First-principles data

Q: What does r²SCAN+rVV10 give for Cs<sub>2</sub>SrCeSe<sub>4</sub> (P2/m)?
A: The enthalpy of formation is -1.89 eV per atom.